ScHfGa₆ (P4/mmm, No. 123)
functional: r²SCAN
partial DOS of Sc 3d states at EF per eV and Sc atom: 0.36
partial DOS of Hf 5d states at EF per eV and Hf atom: 0.36
partial DOS of Ga 4s states at EF per eV and Ga atom: 0.071
partial DOS of Ga 4p states at EF per eV and Ga atom: 0.15

Ca₂HfMoO₆ (P2₁/c, No. 14)
functional: r2SCAN+U
calcium electric field gradient (Vzz): -2.22 ×10²¹ V/m²
quadrupole asymmetry parameter for calcium: 0.26
absolute value of eQV_zz/h at the calcium nucleus: 2.19 MHz
highest ν_NQR(Ca): 0.466 MHz
hafnium electric field gradient (Vzz): -12.8 ×10²¹ V/m²
quadrupole asymmetry parameter for hafnium: 0.53

SiP₂O₆F₂ (P3̄, No. 147)
functional: HSE06+D3(BJ)
computed energy gap: 8.63 eV

YB₃O₆ (yttrium metaborate) (Pca2₁, No. 29)
functional: r²SCAN
nearest-neighbour bond length d(B–O): 1.42 Å
nearest-neighbour bond length d(Y–O): 2.29 Å

TaCo₅ (Cmmm, No. 65)
functional: r²SCAN
elastic constant C11: 313 GPa
elastic constant C12: 176 GPa
elastic constant C13: 214 GPa
elastic constant C22: 312 GPa
elastic constant C23: 174 GPa
elastic constant C33: 304 GPa

SiO₂-ZrO₂-La₂O₃-P₂O₅ glass (molar ratio 60.9:24.1:8:6.9)
functional: r2SCAN+rVV10
remark: a learned potential made the glass
density: 3.51 g/cm³

LaIr (Cmcm)
functional: r²SCAN
cell volume per atom: 24.0 Å^3/atom

HfMn₂Pt₉ (P3̄m1, No. 164)
functional: PET-OMat-S (machine-learned potential)
softest optical mode frequency at q = 0 (negative if unstable): 70.18 1/cm

C₄H₁₀ClNO₂ (P2₁/c, No. 14)
functional: r2SCAN+rVV10
energy above the convex hull: 134 meV/atom
cohesive energy per atom: 4.16 eV per atom
density: 1.47 g/cm³

HfTiNb₆ (Cmmm, No. 65)
functional: r²SCAN
partial DOS of Hf 5d states at EF per eV and Hf atom: 1.28
partial DOS of Ti 3d states at EF per eV and Ti atom: 1.74
partial DOS of Nb 4d states at EF per eV and Nb atom: 1.21

AgCu₂PdF₈ (C2/m, No. 12)
functional: r²SCAN
μ0M: 0.076 T
Fermi-level spin polarization: -100 %

Rb2Ni3Se4 (Fddd)
functional: r²SCAN
hole effective mass along the a axis: 1.1 m_e
effective hole mass parallel to b: 1.1 m_e